Calculated properties

Q: What does DFT (r2SCAN) give for EuO in Fm-3m?
A: The magnetic moment per formula unit is 7.0 μB.

Q: What does DFT (r2SCAN) give for trigonal In4YN5 in P3m1?
A: The total magnetic moment is 0.05 μB/formula unit.

Q: What does DFT (r2SCAN) give for monoclinic Mn3Tl2S6 in C2/m?
A: The net moment is 11.0 μB/formula unit.

Q: What does DFT (r2SCAN) give for Cr3Fe2Pt in P3m1 (remark: doubtful; another spin order may be lower)?
A: The total spin moment per formula unit is 8.41 μB.

Task: estimate the DFT (r2SCAN) result for A-Nd2O3 (remark: doubtful: the cell isn't fully relaxed; other calculations of this phase find no net moment).
Answer: net moment per formula unit 6.0 μB

Q: What does DFT (r2SCAN) give for orthorhombic PtSr3P4 in Immm?
A: The net magnetic moment per formula unit is 0.00 μB.

Q: What does hybrid DFT (HSE06) give for tetragonal Li6SbAs in I41/amd?
A: The total magnetic moment is 0.00 μB/formula unit.

Task: estimate the DFT (r2SCAN) result for orthorhombic FeKSe2 in Pna21.
Answer: magnetic moment 0.00 μB per formula unit

Task: estimate the DFT (r2SCAN) result for rhombohedral Ga3ScO6 in R-3m.
Answer: magnetic moment 0.00 μB/formula unit

Task: estimate the DFT (r2SCAN) result for Sr2Zn3As2O2 in I4/mmm.
Answer: net moment 0.00 μB per formula unit

Q: What does mBJ give for rhombohedral ZrNiO3 in R3c?
A: The total magnetic moment per formula unit is 0.00 μB.

Q: What does PBE+U give for CrO in P42/mmc?
A: The net moment is 0.00 μB per formula unit.

Q: What does DFT (r2SCAN) give for monoclinic ReSm6O12 in P21/c (remark: 4f moments left out; the magnetic order is undecided)?
A: The magnetic moment is 1.00 μB/formula unit.

Task: estimate the optPBE-vdW result for tetragonal Fe2SmC2 in I4/mmm (remark: another spin order may be lower).
Answer: magnetic moment 5.42 μB per formula unit

Q: What does DFT (r2SCAN) give for Ti2Cu2SiP in P4mm?
A: The net magnetic moment is 0.00 μB per formula unit.

Task: estimate the DFT (r2SCAN) result for hexagonal Li3CO3F in P63mc.
Answer: total spin moment per formula unit 0.00 μB

Q: What does r²SCAN+U give for orthorhombic V2O3 in Pna21?
A: The net magnetic moment per formula unit is 3.0 μB.

Task: estimate the HSE12 result for HfVW2O10 in Cm (remark: another spin order may be lower).
Answer: magnetic moment per formula unit 1.00 μB

Q: What does revTPSS give for cubic NiMn2Cr in Fm-3m (remark: doubtful; another spin order may be lower)?
A: The magnetic moment is 4.53 μB/formula unit.

Task: estimate the DFT (r2SCAN) result for hexagonal Bi2Pd9SrP3 in P63/mmc.
Answer: magnetic moment per formula unit 0.00 μB

Q: What does WC give for rhombohedral CuNiMn2Sb2 in R3m?
A: The total magnetic moment is 8.52 μB per formula unit.

Task: estimate the DFT (r2SCAN) result for hexagonal VZr27Te26 in P-6m2.
Answer: total magnetic moment per formula unit 5.42 μB

Task: estimate the r²SCANh result for hexagonal Pd2Si.
Answer: magnetic moment 0.00 μB/formula unit

Task: estimate the r²SCAN+rVV10 result for KAg3BaS3 in P-6c2.
Answer: total magnetic moment 0.00 μB per formula unit